DFT results

At the DFT (r2SCAN) level, MnRh3Zn4 (space group P4/mmm) shows a net spin moment of 0.50 μB per atom.

According to DFT (r2SCAN), CuInCrS4 (space group Imma) has a net spin moment of 0.29 μB per atom.